We ran r2SCAN on Mn4Fe3Al (Immm) and found that its W_adh with Mg(0001) (DFT, r²SCAN) is 2.30 J/m² and its adhesion-to-cohesion ratio for contact with magnesium (0001) at the r²SCAN level is 1.886.